| formula | symmetry | case | method | result |
|---|---|---|---|---|
| rhombohedral BaAlGaB2O7 | R3 | under uniaxial strain of +1.2% in the [11-20] direction | DFT (PBEsol) | total energy per atom referenced to zero strain 0.795 meV atom⁻¹; axial stress under uniaxial loading (tensile positive) 1.430 GPa |
| monoclinic NaGaAs | C2/m | -3% biaxial (001) strain at constant perpendicular cell length | BEEF-vdW | total energy per atom referenced to zero strain 13.57 meV atom⁻¹; average in-plane normal stress (+ tensile, − compressive) -2.995 GPa |